Calculated properties

crystal, symmetry, method, result
rhombohedral Ga4PAs2Sb, R3m, DFT (LDA), unit cell volume (hexagonal axes) 550.3 Å³; number of atoms in the cell 24
monoclinic Y2Ta3Si2B2, P2_1/c, DFT-PBE, unit cell volume 291.6 Å³; number of atoms in the cell 18